According to HSEsol, ordered MgGeAs0.5P1.5 in C2 (remark: doubtful: it includes the strain energy of another functional's geometry) has a ΔH_mix relative to MgGeP2 (I-42d) and MgGeAs2 (I-42d) of 2.251 meV/atom.